{"formula": "HfRuP", "sg": "P-62m", "xc": "r2SCAN, harmonic, at constant volume", "harmonic heat capacity at 298 K by r2SCAN [J/(mol K)]": 68.1}
{"formula": "AgAsO3", "sg": "R-3", "xc": "r2SCAN, harmonic, at constant volume", "harmonic heat capacity at 298 K by r2SCAN [J/(mol K)]": 92.5}
{"formula": "Ba2HfTiO6", "sg": "Fm-3m", "xc": "r2SCAN, harmonic, at constant volume", "harmonic heat capacity at 298 K by r2SCAN [J/(mol K)]": 205}
{"formula": "Rb3AuSn4", "sg": "Pmmn", "xc": "r2SCAN, harmonic, at constant volume", "harmonic heat capacity at 298 K by r2SCAN [J/(mol K)]": 196.8}
{"formula": "Ca23PbGe4O32", "sg": "Cmmm", "xc": "r2SCAN, harmonic, at constant volume", "harmonic heat capacity at 298 K by r2SCAN [J/(mol K)]": 1224}
{"formula": "α-Ti2Be17", "xc": "r2SCAN, harmonic, at constant volume", "harmonic heat capacity at 298 K by r2SCAN [J/(mol K)]": 296}
{"formula": "scandia (Sc2O3)", "sg": "P-3m1", "xc": "r2SCAN, harmonic, at constant volume", "harmonic heat capacity at 298 K by r2SCAN [J/(mol K)]": 95.0, "measured": "Sc2O3 (cubic, Ia-3): heat capacity = 94 J/(mol K)"}
{"formula": "Th2PbC", "sg": "R-3m", "case": "element: Pb", "xc": "r2SCAN, harmonic, at constant volume", "harmonic heat capacity at 298 K by r2SCAN [J/(mol K)]": 92.8}